Calculated properties

When orthorhombic SrLiNa$_{2}$Br$_{5}$ (Cmc2$_{1}$) is calculated with r²SCAN+rVV10, the energy spacing of the two uppermost valence bands is 0.00 eV.